Computed values

At the r2SCAN level, Pd2Ag4Au3 (space group C2/m) shows an elastic constant (C44) of 54.6 GPa, an elastic constant (C55) of 32.4 GPa, an elastic constant (C66) of 49.6 GPa, an elastic constant (C15) of 13.0 GPa, an elastic constant (C25) of 4.2 GPa and an elastic constant (C35) of -16.2 GPa. According to r2SCAN, SrCaGe (space group Pnma) has an elastic constant (C11) of 63.9 GPa, an elastic constant (C12) of 17.5 GPa, an elastic constant (C13) of 19.3 GPa, an elastic constant (C22) of 70.3 GPa, an elastic constant (C23) of 28.5 GPa and an elastic constant (C33) of 61.1 GPa. At the r2SCAN level, ScZn11 (space group I41/amd) shows an elastic constant (C11) of 170 GPa, an elastic constant (C12) of 64.3 GPa, an elastic constant (C13) of 56.0 GPa, an elastic constant (C33) of 183 GPa, an elastic constant (C44) of 40.1 GPa and an elastic constant (C66) of 27.1 GPa. At the r2SCAN level, CaPt2ZnSi (space group P4/nmm) (remark: elastically unstable) shows an elastic constant (C11) of 155 GPa, an elastic constant (C12) of 77.9 GPa, an elastic constant (C13) of 117 GPa, an elastic constant (C33) of 186 GPa, an elastic constant (C44) of 41.3 GPa and an elastic constant (C66) of -5.3 GPa. At the r2SCAN level, Rb2NaBiF6 (space group Fm-3m) shows an elastic constant (C11) of 79.4 GPa, an elastic constant (C12) of 18.9 GPa and an elastic constant (C44) of 14.2 GPa. According to r2SCAN, Ag3ZnGaAl (space group P21/m) has an elastic constant (C46) of -6.4 GPa. At the r2SCAN level, Sm2Be2GeO7 (space group P-421m) shows an elastic constant (C11) of 288 GPa, an elastic constant (C12) of 123 GPa, an elastic constant (C13) of 96.0 GPa, an elastic constant (C33) of 270 GPa, an elastic constant (C44) of 79.6 GPa and an elastic constant (C66) of 97.9 GPa. According to r2SCAN, MgCuP (space group F-43m) has an elastic constant (C11) of 144 GPa, an elastic constant (C12) of 57.9 GPa and an elastic constant (C44) of 42.9 GPa. According to r2SCAN, MgRh2IrC (space group P4/mmm) has an elastic constant (C11) of 400 GPa, an elastic constant (C12) of 123 GPa, an elastic constant (C13) of 139 GPa, an elastic constant (C33) of 497 GPa, an elastic constant (C44) of 99.9 GPa and an elastic constant (C66) of 71.2 GPa. According to r2SCAN, Y3RhIr2In3 (space group P-62m) has an elastic constant (C11) of 165 GPa, an elastic constant (C12) of 92.9 GPa, an elastic constant (C13) of 96.7 GPa, an elastic constant (C33) of 138 GPa and an elastic constant (C44) of 49.7 GPa. At the r2SCAN level, Y2Ag3BiS6 (space group C2/m) shows an elastic constant (C11) of 75.0 GPa, an elastic constant (C12) of 55.1 GPa, an elastic constant (C13) of 67.8 GPa, an elastic constant (C22) of 124 GPa, an elastic constant (C23) of 49.0 GPa and an elastic constant (C33) of 88.1 GPa. According to r2SCAN, MgAgZnGa2 (space group Cmcm) has an elastic constant (C44) of 32.4 GPa, an elastic constant (C55) of 12.0 GPa and an elastic constant (C66) of 19.2 GPa. At the r2SCAN level, Zn5Al2S8 (space group I-4m2) shows an elastic constant (C11) of 115 GPa, an elastic constant (C12) of 27.5 GPa, an elastic constant (C13) of 53.1 GPa, an elastic constant (C33) of 92.8 GPa, an elastic constant (C44) of 48.7 GPa and an elastic constant (C66) of 22.6 GPa. According to r2SCAN, Y3Cu9Al2 (space group Immm) has an elastic constant (C11) of 182 GPa, an elastic constant (C12) of 89.1 GPa, an elastic constant (C13) of 70.2 GPa, an elastic constant (C22) of 148 GPa, an elastic constant (C23) of 84.2 GPa and an elastic constant (C33) of 144 GPa. According to r²SCAN+rVV10, ordered ZnTe0.5Se0.5 (space group Cm) has an elastic constant (C46) of 7.8 GPa. According to r2SCAN, Ti6AuAl5 (space group P2/m) has an elastic constant (C44) of 59.4 GPa, an elastic constant (C55) of 79.3 GPa, an elastic constant (C66) of 87.8 GPa, an elastic constant (C15) of 18.9 GPa, an elastic constant (C25) of -15.5 GPa and an elastic constant (C35) of -7.0 GPa. At the r2SCAN level, Ti8VGe2 (space group C2/m) shows an elastic constant (C44) of 72.6 GPa, an elastic constant (C55) of 39.1 GPa, an elastic constant (C66) of 67.2 GPa, an elastic constant (C15) of -6.2 GPa, an elastic constant (C25) of 8.9 GPa and an elastic constant (C35) of -6.1 GPa. According to r²SCAN+rVV10, C9H10N4S2 (space group P-1) has an elastic constant (C24) of 0.6 GPa, an elastic constant (C25) of -1.9 GPa, an elastic constant (C26) of 1.1 GPa, an elastic constant (C34) of 1.5 GPa, an elastic constant (C35) of -2.7 GPa and an elastic constant (C36) of 2.2 GPa. According to r2SCAN, CdAl4P4Se (space group R3m) has an elastic constant (C11) of 144 GPa, an elastic constant (C12) of 51.3 GPa, an elastic constant (C13) of 44.6 GPa, an elastic constant (C33) of 166 GPa, an elastic constant (C44) of 33.9 GPa and an elastic constant (C14) of -11.7 GPa. According to r2SCAN, AlP3 (space group R-3m) has an elastic constant (C11) of 179 GPa, an elastic constant (C12) of 50.9 GPa, an elastic constant (C13) of 33.1 GPa, an elastic constant (C33) of 105 GPa, an elastic constant (C44) of 24.6 GPa and an elastic constant (C14) of -2.7 GPa. According to r²SCAN+U, CaMn2Si4O12 (space group P1) has an elastic constant (C45) of -0.2 GPa, an elastic constant (C46) of 3.0 GPa and an elastic constant (C56) of 2.8 GPa. According to r²SCAN+rVV10, Ba2GaSnS5 (space group Cmc21) has an elastic constant (C11) of 85.0 GPa, an elastic constant (C12) of 39.8 GPa, an elastic constant (C13) of 46.8 GPa, an elastic constant (C22) of 56.9 GPa, an elastic constant (C23) of 37.5 GPa and an elastic constant (C33) of 53.3 GPa. At the r2SCAN level, CuAlO(AsO4) (space group P21/c) shows an elastic constant (C44) of 32.9 GPa, an elastic constant (C55) of 34.7 GPa, an elastic constant (C66) of 44.2 GPa, an elastic constant (C15) of 7.4 GPa, an elastic constant (C25) of -14.2 GPa and an elastic constant (C35) of 10.5 GPa. According to r2SCAN, TiNiIrZn (space group I-4m2) has an elastic constant (C11) of 268 GPa, an elastic constant (C12) of 165 GPa, an elastic constant (C13) of 189 GPa, an elastic constant (C33) of 270 GPa, an elastic constant (C44) of 115 GPa and an elastic constant (C66) of 131 GPa.